Calculated properties

Calculations on the Ga<sub>Si</sub>-H<sub>i</sub> associate in Si with HSE06 hybrid DFT yield a binding energy of the complex (positive means attraction) for Fermi level at the valence band maximum of 1.00 eV, a binding energy of the complex (positive means attraction) for Fermi level in the middle of the gap of 1.00 eV, a binding energy of the complex (positive means attraction) for Fermi level at the conduction band minimum of 0.30 eV and a binding energy of the complex (positive means attraction) for neutral defects of 1.95 eV.

Calculations on the NbN(100)–single-layer SnS<sub>2</sub> interface with r²SCAN+rVV10 (remark: the sheet didn't stay whole) yield a sheet-to-surface distance of 2.47 Å, a work function Φ of the contact of 3.17 eV and a vacuum-level shift ΔE<sub>vac</sub> upon sheet adsorption of 1.97 eV.

With r²SCAN+rVV10, we obtain for amorphous Hf70Al22Zr8 oxynitride with 30% N (remark: a learned potential made the glass; this method failed its lab check; its conductivities tend to be low) an Allen-Feldman thermal conductivity at 300 K of 0.809 W m-1 K-1 and a D<sub>th</sub> at 300 K of 0.324 mm²/s.

With r2SCAN meta-GGA, we obtain for La<sub>4</sub>PdZn (F-43m) a small-sphere absorption in water over the 400–700 nm range of 21 μm²/μm³ and a small-sphere absorption in water over the 700–1350 nm range of 3.5 μm²/μm³.

Calculations on TaVW<sub>3</sub> (Cmcm) with r2SCAN meta-GGA yield a hyperbolic spectral bandwidth Δ(ħω) of 0.00 eV and a mean interband ε″ (800–2500 nm) of 36.

With r2SCAN meta-GGA, we obtain for ZrTiFe2 (Fm-3m) an average Bader volume of Zr of 14.1 Å³, an average Bader volume of Ti of 11.1 Å³ and an average Bader volume of Fe of 17.8 Å³.

Calculations on N vacancy in BaZrN2 (P4/nmm) (site 2c at 0.25 0.25 0.68, in the growth that favours it most) with r²SCAN with HSE06 band edges (remark: further charges may be stable) yield an E<sub>form</sub> at the VBM (q = +2) of -2.01 eV, an E<sub>form</sub> at the VBM (q = +1) of -0.83 eV and an E<sub>form</sub> at the VBM (q = 0) of 1.23 eV.

Calculations on In vacancy in CaIn2S4 (Cccm) (in the growth that favours it most) with r²SCAN with HSE06 band edges yield a defect formation enthalpy with the Fermi energy at midgap of 2.07 eV.